DFT results

r²SCAN+rVV10 run on Cs2RbK2CuSb2 (R-3m) finished: shortest Cu–Sb distance = 2.50 Å, shortest K–Sb distance = 3.53 Å, shortest Cs–Cu distance = 3.61 Å, shortest Rb–K distance = 3.79 Å
r²SCAN run on SrCr2As2 (I4/mmm) finished: shortest Cr–As distance = 2.52 Å, shortest Sr–As distance = 3.33 Å
r²SCAN+rVV10 run on Y6RhAs2 (P-62m) finished: shortest Y–Rh distance = 2.84 Å, shortest Y–As distance = 3.05 Å
r²SCAN+rVV10 run on CaAg2F6 (P-1) finished: shortest Ag–F distance = 2.08 Å, shortest Ca–F distance = 2.31 Å
r²SCAN+rVV10 run on CsGeICl2 (Cm) finished: shortest Ge–Cl distance = 2.34 Å, shortest Ge–I distance = 2.94 Å, shortest Cs–Cl distance = 3.77 Å
r²SCAN+rVV10 run on SrIF (P4/nmm) finished: shortest Sr–F distance = 2.50 Å, shortest Sr–I distance = 3.40 Å
r²SCAN+rVV10 run on Tl3I2Cl (C2/c) finished: shortest Tl–Cl distance = 3.06 Å, shortest Tl–I distance = 3.43 Å
r²SCAN run on Mn2Cu2Al3 (Cmmm) finished: d_NN(Cu–Cu) = 2.39 Å, shortest Mn–Cu distance = 2.52 Å, shortest Cu–Al distance = 2.56 Å, shortest Mn–Al distance = 2.70 Å
r²SCAN run on Ca2IrAuN (P4/mmm) finished: shortest Ir–N distance = 1.88 Å, shortest Ca–N distance = 2.52 Å, shortest Ca–Au distance = 3.14 Å
r²SCAN+rVV10 run on Cs2CdCrS4 (Fddd) finished: shortest Cr–S distance = 2.20 Å, shortest Cd–S distance = 2.51 Å, shortest Cs–S distance = 3.52 Å
r²SCAN run on NbMo2 (I4/mmm) finished: d_NN(Mo–Mo) = 2.73 Å, shortest Nb–Mo distance = 2.79 Å
r²SCAN+rVV10 run on Fr4US5 (I4) finished: shortest U–S distance = 2.50 Å, shortest Fr–S distance = 3.44 Å
r²SCAN run on Ni2MnSe4 (C2/m) finished: shortest Ni–Se distance = 2.40 Å, shortest Mn–Se distance = 2.56 Å
r²SCAN+rVV10 run on C12H9Br2NO2S (P-1) finished: shortest H–N distance = 1.02 Å, shortest C–H distance = 1.08 Å, d_NN(C–C) = 1.38 Å, shortest O–S distance = 1.44 Å, shortest C–Br distance = 1.90 Å
r²SCAN run on CsRb2ZnH5 (I4/mcm) finished: shortest Zn–H distance = 1.66 Å, shortest Rb–H distance = 2.92 Å, shortest Cs–H distance = 2.97 Å
r²SCAN run on La2ScCu3Ge4 (P-4m2) finished: shortest Cu–Ge distance = 2.46 Å, shortest Sc–Ge distance = 2.67 Å, shortest La–Ge distance = 3.26 Å
r²SCAN run on V3ZnC2 (P63/mmc) finished: shortest V–C distance = 1.97 Å, shortest V–Zn distance = 2.73 Å
r²SCAN+U run on Ca2BiMnO6 (Cmc21) finished: shortest Mn–O distance = 1.69 Å, shortest Bi–O distance = 2.20 Å, shortest Ca–O distance = 2.28 Å
r²SCAN run on Mg2Pd6P (Immm) finished: shortest Pd–P distance = 2.21 Å, shortest Mg–Pd distance = 2.90 Å
r²SCAN+U run on Sr2CrRuO6 (C2/m) finished: shortest Ru–O distance = 1.94 Å, shortest Cr–O distance = 1.96 Å, shortest Sr–O distance = 2.56 Å
r²SCAN run on CuAu-I-type MnPt finished: shortest Mn–Pt distance = 2.71 Å
r²SCAN run on TiCuAu2 (Pmmm) finished: shortest Cu–Au distance = 2.68 Å, shortest Ti–Au distance = 2.80 Å
r²SCAN run on SrNiScSe3 (Cmcm) finished: shortest Ni–Se distance = 2.40 Å, shortest Sc–Se distance = 2.72 Å, shortest Sr–Se distance = 3.09 Å
r²SCAN+rVV10 run on NaOsCl5 (C2/c) finished: shortest Os–Cl distance = 2.28 Å, shortest Na–Cl distance = 2.68 Å
r²SCAN run on YZn4 (I4/mmm) finished: d_NN(Zn–Zn) = 2.39 Å, shortest Y–Zn distance = 3.16 Å
r²SCAN+rVV10 run on Cs3Ba2US6 (C2/m) finished: shortest U–S distance = 2.66 Å, shortest Ba–S distance = 3.14 Å, shortest Cs–S distance = 3.43 Å
r²SCAN run on TaNb2Pt3 (Pmma) finished: d_NN(Nb–Nb) = 2.74 Å, d_NN(Pt–Pt) = 2.80 Å, d_NN(Ta–Ta) = 2.80 Å
r²SCAN+rVV10 run on Zn2(O2)F4 (Cm) finished: d_NN(O–O) = 1.20 Å, shortest Zn–F distance = 2.04 Å
r²SCAN run on LiCe2CuO2Se2 (P-4m2) finished: shortest Ce–O distance = 2.35 Å, shortest Cu–Se distance = 2.50 Å, shortest Li–Se distance = 2.50 Å
r²SCAN run on Sr2Ca3Ag2 (C2/m) finished: shortest Ca–Ag distance = 3.13 Å, shortest Sr–Ag distance = 3.33 Å
r²SCAN run on LaSbF8 (P21/m) finished: shortest Sb–F distance = 1.85 Å, shortest La–F distance = 2.32 Å
r²SCAN run on Sr4Ag5Zn2 (P2/m) finished: d_NN(Zn–Zn) = 2.49 Å, shortest Ag–Zn distance = 2.63 Å, d_NN(Ag–Ag) = 2.84 Å, shortest Sr–Ag distance = 3.24 Å